compound  space group  system  theory  remark  result
La2W3O12  C2/c  electrons  HSE06 + SOC  -  Seebeck coefficient at 900 K (doping 1e+18 per cm³) -709 μV/K; Seebeck coefficient at 900 K (doping 1e+19 per cm³) -511 μV/K; Seebeck coefficient at 900 K (doping 1e+20 per cm³) -314 μV/K; Seebeck coefficient at 900 K (doping 1e+21 per cm³) -124 μV/K
ordered CuInTe1.5S0.5  C2  valence-band holes  HSE06 + SOC  -  Seebeck coefficient at 900 K (doping 1e+18 per cm³) 575 μV/K; Seebeck coefficient at 900 K (doping 1e+19 per cm³) 428 μV/K; Seebeck coefficient at 900 K (doping 1e+20 per cm³) 244 μV/K; Seebeck coefficient at 900 K (doping 1e+21 per cm³) 106 μV/K
strontium thioaluminate  Fddd  valence-band holes  r2SCAN + SOC  -  Seebeck coefficient at 900 K (doping 1e+18 per cm³) 733 μV/K; Seebeck coefficient at 900 K (doping 1e+19 per cm³) 534 μV/K; Seebeck coefficient at 900 K (doping 1e+20 per cm³) 336 μV/K; Seebeck coefficient at 900 K (doping 1e+21 per cm³) 141 μV/K
lunar caustic  R3c  valence-band holes  HSE06 + SOC  -  Seebeck coefficient at 900 K (doping 1e+18 per cm³) 876 μV/K; Seebeck coefficient at 900 K (doping 1e+19 per cm³) 678 μV/K; Seebeck coefficient at 900 K (doping 1e+20 per cm³) 480 μV/K; Seebeck coefficient at 900 K (doping 1e+21 per cm³) 281 μV/K
CuHg2GaSe4  I-42m  valence-band holes  r2SCAN + SOC  The undoped crystal's own electrons and holes change the coefficient by 10 μV/K or more up to 10¹⁹ per cm³ at 300 K, up to 10²⁰ at 600 K and up to 10²⁰ at 900 K, and the second set's often at heavier doping and lower temperature too. Those values, of which some even have their sign reversed, hang on the gap, and on giving electrons and holes the same relaxation time. r2SCAN can close a real gap  Seebeck coefficient at 900 K (doping 1e+18 per cm³) -59 μV/K; Seebeck coefficient at 900 K (doping 1e+19 per cm³) -37 μV/K; Seebeck coefficient at 900 K (doping 1e+20 per cm³) 169 μV/K; Seebeck coefficient at 900 K (doping 1e+21 per cm³) 162 μV/K
ordered Hg0.5Zn0.5S  Pmn21  valence-band holes  HSE06 + SOC  -  Seebeck coefficient at 900 K (doping 1e+18 per cm³) 669 μV/K; Seebeck coefficient at 900 K (doping 1e+19 per cm³) 472 μV/K; Seebeck coefficient at 900 K (doping 1e+20 per cm³) 278 μV/K; Seebeck coefficient at 900 K (doping 1e+21 per cm³) 123 μV/K
aluminium orthophosphate  P21  electron transport  r2SCAN + SOC  -  Seebeck coefficient at 900 K (doping 1e+18 per cm³) -563 μV/K; Seebeck coefficient at 900 K (doping 1e+19 per cm³) -366 μV/K; Seebeck coefficient at 900 K (doping 1e+20 per cm³) -179 μV/K
Hf3PN6  Cmc21  valence-band holes  HSE06 + SOC  -  Seebeck coefficient at 900 K (doping 1e+18 per cm³) 10 μV/K; Seebeck coefficient at 900 K (doping 1e+19 per cm³) 10 μV/K; Seebeck coefficient at 900 K (doping 1e+20 per cm³) 9 μV/K; Seebeck coefficient at 900 K (doping 1e+21 per cm³) -1 μV/K
lanthanum orthotantalate  Cmc21  valence-band holes  r2SCAN + SOC  -  Seebeck coefficient at 900 K (doping 1e+18 per cm³) 847 μV/K; Seebeck coefficient at 900 K (doping 1e+19 per cm³) 648 μV/K; Seebeck coefficient at 900 K (doping 1e+20 per cm³) 450 μV/K; Seebeck coefficient at 900 K (doping 1e+21 per cm³) 253 μV/K
SrCa2Te3  Immm  electron transport  HSE06 + SOC  -  Seebeck coefficient at 900 K (doping 1e+18 per cm³) -620 μV/K; Seebeck coefficient at 900 K (doping 1e+19 per cm³) -422 μV/K; Seebeck coefficient at 900 K (doping 1e+20 per cm³) -230 μV/K; Seebeck coefficient at 900 K (doping 1e+21 per cm³) -80 μV/K
ordered Sn0.25Ge0.25Si0.5  I-42d  valence-band holes  r2SCAN + SOC  The undoped crystal's own electrons and holes change the coefficient by 10 μV/K or more up to 10¹⁹ per cm³ at 900 K, and the second set's often at heavier doping and lower temperature too. Those values hang on the gap, and on giving electrons and holes the same relaxation time. r2SCAN usually makes a gap too narrow. HSE06 gives these bands a gap of 0.97 eV  Seebeck coefficient at 900 K (doping 1e+18 per cm³) 181 μV/K; Seebeck coefficient at 900 K (doping 1e+19 per cm³) 390 μV/K; Seebeck coefficient at 900 K (doping 1e+20 per cm³) 222 μV/K; Seebeck coefficient at 900 K (doping 1e+21 per cm³) 87 μV/K
Ba2SrSnO  Imma  valence-band holes  HSE06 + SOC  -  Seebeck coefficient at 900 K (doping 1e+18 per cm³) 15 μV/K; Seebeck coefficient at 900 K (doping 1e+19 per cm³) 35 μV/K; Seebeck coefficient at 900 K (doping 1e+20 per cm³) 105 μV/K
Ruddlesden-Popper Sr2HfO4  I4/mmm  holes  r2SCAN + SOC  -  Seebeck coefficient at 900 K (doping 1e+18 per cm³) 838 μV/K; Seebeck coefficient at 900 K (doping 1e+19 per cm³) 640 μV/K; Seebeck coefficient at 900 K (doping 1e+20 per cm³) 442 μV/K; Seebeck coefficient at 900 K (doping 1e+21 per cm³) 248 μV/K
LiDyO2  Pnma  electron transport  HSE  -  Seebeck coefficient at 900 K (doping 1e+18 per cm³) -694 μV/K; Seebeck coefficient at 900 K (doping 1e+19 per cm³) -496 μV/K; Seebeck coefficient at 900 K (doping 1e+20 per cm³) -302 μV/K; Seebeck coefficient at 900 K (doping 1e+21 per cm³) -135 μV/K
SrZrO3  Imma  electrons  r2SCAN + SOC  -  Seebeck coefficient at 900 K (doping 1e+18 per cm³) -657 μV/K; Seebeck coefficient at 900 K (doping 1e+19 per cm³) -460 μV/K; Seebeck coefficient at 900 K (doping 1e+20 per cm³) -272 μV/K; Seebeck coefficient at 900 K (doping 1e+21 per cm³) -139 μV/K
LaTiSbO6  P312  electron transport  r2SCAN + SOC  -  Seebeck coefficient at 900 K (doping 1e+18 per cm³) -681 μV/K; Seebeck coefficient at 900 K (doping 1e+19 per cm³) -483 μV/K; Seebeck coefficient at 900 K (doping 1e+20 per cm³) -288 μV/K; Seebeck coefficient at 900 K (doping 1e+21 per cm³) -111 μV/K